Computed values

CsAg₅Te₃ (P4₂/mnm, No. 136), Ni replacing Ag, Wyckoff position 8i (0.01, 0.4, 0) | r2SCAN+rVV10 with HSE06 band edges | (+/0) CTL above the VBM: 0.06 eV | donor ionization energy (+/0): 0.46 eV
NiPtF₆ (R3̄, No. 148) | r2SCAN+U | unsigned on-site spin magnetic moment (Ni, w/ SOC): 1.74 μ_B | total spin moment (SOC included): 1.99 μB per formula unit